Computed values

crystal; symmetry; functional; remark; result
ZrSn2O6; P-31m; DFT-r2SCAN; -; "conventional cell volume 110.0 Å³; number of formula units Z 1; volume per atom 12.22 Å³"
AlTaCl8; Cmcm; r2SCAN+rVV10; -; "unit cell volume 1069 Å³; number of atoms in the cell 40"
Ba₃In₂MoO₉; Immm, no. 71; DFT-r2SCAN; -; volume of the conventional unit cell (Z = 4) 866.4 Å³
delta-Er₂S₃; -; optB86b-vdW; -; "unit cell volume 683.4 Å³; number of formula units Z 6"
rutile VO₂; -; DFT-PBEsol; -; "cell volume (6 atoms) 57.84 Å³; volume per atom 9.639 Å³"
MgO; -; DFT-r2SCAN; -; volume of the conventional unit cell (8 atoms) 73.82 Å³
PtMoS2Te2; P3m1; rVV10; -; "cell volume V 135.5 Å³; number of atoms in the cell 6; volume per atom 22.58 Å³"
TaAlCu₄; F4̄3m, no. 216; DFT-PBEsol; -; volume of the conventional unit cell (24 atoms) 310.7 Å³
RaGe₆N₈; Imm2, no. 44; DFT-r2SCAN; -; "unit-cell volume 420.3 Å³; number of atoms in the cell 30; volume per atom 14.01 Å³"
ordered Mg₀.₂Zn₀.₈Se₀.₆Te₀.₄; R3m, no. 160; PET-OMat-S (machine-learned potential); -; cell volume V (hexagonal axes, 30 atoms) 801.4 Å³
Ni₄GeSi₃; Pm, no. 6; GFN1-xTB (tight binding); doubtful: it relaxed to a cell whose proportions differ from the given one's by over 8%; "cell volume V 110.7 Å³; number of formula units Z 1"
In₃Se; R3̄m, no. 166; r2SCAN+rVV10; -; "unit cell volume (hexagonal axes, Z = 3) 313.6 Å³; volume per atom 26.13 Å³"
AuGa₂Se₄; P4̄2m, no. 111; r2SCAN+rVV10; -; "volume of the unit cell 171.4 Å³; number of formula units Z 1"
Hg₃ZnSe₄; Amm2, no. 38; DFT (LDA); -; "unit cell volume 423.4 Å³; number of formula units Z 2"
Sr₂PdH₄; I4/mmm, no. 139; DFT-r2SCAN; -; unit cell volume (14 atoms) 209.5 Å³
W3N; P6322; DFT-PBEsol; -; conventional cell volume (Z = 2) 104.5 Å³